With DFT-r2SCAN, we obtain for CsCu2VSe4 (Ama2) a total spin moment of 0.00 μB per formula unit. Calculations on Cu5 S4 Y1 (C2/c) with r2SCAN+rVV10 yield a total spin moment of 0.00 μB per formula unit. With HSE06+D3, we obtain for Al1 Bi1 Cd1 Te1 (R3m) a total spin moment of 0.00 μB per formula unit. With DFT-PBEsol, we obtain for Fe2CoMn (P4/mmm) (remark: other calculations of this phase find no net moment) a total spin moment of 7.37 μB per formula unit. Calculations on Co1 Cr1 Fe1 Sn1 (F-43m) with MS2 (remark: doubtful: the cells may be in different spin or electronic states, so their differences needn't come from the stated change; another spin order may be lower) yield a total spin moment of 7.15 μB per formula unit. With DFT-r2SCAN, we obtain for Co1 Hf8 Rh1 Zn2 (I4/mmm) (remark: another spin order may be lower) a total spin moment of 0.94 μB per formula unit. With r2SCAN+rVV10, we obtain for In1 O4 Pa1 (C2/c) a total spin moment of 0.00 μB per formula unit. Calculations on Mg2 Mo1 O6 W1 (P1) with r2SCAN+U yield a total spin moment of 0.00 μB per formula unit.